- KFeAs (P4/nmm): r2SCAN meta-GGA cell volume (6 atoms) 138.2 Å³
- hexagonal GST124: DFT (PBE) cell volume (hexagonal axes) 638.7 Å³, number of atoms in the cell 21, volume per atom 30.41 Å³
- Ta2NbTiN4 (P3m1): PET-OMat-S (machine-learned potential) cell volume (16 atoms) 168.3 Å³
- Sc2GaAl3P6 (P31m): DFT (PBEsol) cell volume 264.8 Å³, number of atoms in the cell 12, volume per atom 22.07 Å³